Computed values

r²SCAN predicts that YSc2O4 in Cmcm has a unit cell volume of 331.5 Å³ and a number of formula units Z of 4.